DFT results

PET-OMat-S (machine-learned potential) run on Ba₂AgBr₅ [C2/c, #15] finished: cell volume (32 atoms) = 1100 Å³